Computed values

According to r2SCAN, cobalt nickel silicide (CoNiSi4) (P4/mmm, tetragonal) (remark: metallic, and in good metals electrons carry most of the heat) has a Wiedemann–Franz estimate of κe at T = 300 K of 120 W/m·K, a B/G ratio of 2.15, a longitudinal wave velocity of 7.79 km/s, a transverse speed of sound of 4.17 km/s, a vm of 4.66 km/s, a ΘD of 596 K and a lower limit of lattice thermal conductivity of 1.7 W/m·K.
At the r2SCAN level, MgAu6Zn6 (P6/mmm) shows an average interband contribution to Im(ε) in the 800–2500 nm range of 53.
According to r2SCAN, the Hf-Ni-Al compound Hf6NiAl2 (P-62m, hexagonal) has a lowest optical phonon frequency at Γ (imaginary shown as negative) of 95.00 cm-1.
According to r2SCAN with HSE06 band edges, chlorine substituting for oxygen (Cl_O) in scheelite LuNbO4 has a full width at half maximum of the emission band at 300 K for hole capture at charge 0 of 0.61 eV.
At the r2SCAN with HSE06 band edges level, Cr3W on amorphous HfO2 (remark: a learned potential made the glass; doubtful) shows a hole Schottky barrier of 3.97 eV.
According to r2SCAN, Sr8RhSi2O14 (C2) has an n-type DOS effective mass of 20 m_e, a Nc at 300 K of 2.2e+21 per cm³, an energy separation to the next conduction band of the same spin of 1.81 eV, a mh* of 48 m_e, a valence band DOS mass of 14 m_e and a Nv at 300 K of 1.4e+21 per cm³.
At the r2SCAN level, Pd5Pt4Ga4 (I4/m) shows a C16 of 10.8 GPa.
At the r2SCAN level, the Sc-Zn compound Sc4Zn (I4/mmm, tetragonal) shows an interband ε2 at 3 eV of 10 and an interband ε2 at 5 eV of 3.5.